Computed values

Task: estimate the r2SCAN+rVV10 result for caesium hexachlororuthenate(IV) (Fm-3m).
Answer: unit-cell volume 1036 Å³, number of atoms in the cell 36 and volume per atom 28.78 Å³

Q: What does MACE-MPA-0 (machine-learned potential) give for CoGeSi (Pnma)?
A: The unit-cell volume is 172.3 Å³ and the number of formula units Z is 4.

Q: What does DFT-r2SCAN give for Cl2F7Rb (P-1)?
A: The unit-cell volume is 333.4 Å³ and the number of formula units Z is 2.

Task: estimate the PET-OMAD-S (machine-learned potential) result for B3InP3Sb (R3m).
Answer: unit-cell volume (hexagonal axes, Z = 3) 383.9 Å³

Q: What does DFT-PBEsol give for demicheleite-(Br) (bismuth thiobromide)?
A: The unit-cell volume (Z = 4) is 321.6 Å³.

Q: What does r2SCAN+rVV10 give for lead(II) disulfate (P-1)?
A: The unit-cell volume is 274.0 Å³ and the number of formula units Z is 2.

Task: estimate the DFT-r2SCAN result for As4CdGa2Ge (I-42m).
Answer: unit-cell volume (Z = 2) 383.5 Å³

Q: What does r2SCAN+rVV10 give for AgB2CsSe4 (Ima2)?
A: The unit-cell volume (Z = 4) is 913.9 Å³ and the volume per atom is 28.56 Å³.

Q: What does DFT-r2SCAN give for Ho4Sc2O9 (C2/m)?
A: The unit-cell volume is 380.4 Å³ and the number of atoms in the cell is 30.

Q: What does DFT-HSE06 give for W2Ru2CN (Pm)?
A: The unit-cell volume (Z = 1) is 68.41 Å³.

Task: estimate the PET-OMat-S (machine-learned potential) result for Al3In (I4/mmm).
Answer: unit-cell volume 154.5 Å³ and number of formula units Z 2

Q: What does DFT-HSE06 give for BaIO6Rh (P312) (remark: doubtful: two programs disagree under PBEsol)?
A: The unit-cell volume is 135.9 Å³, the number of atoms in the cell is 9 and the volume per atom is 15.10 Å³.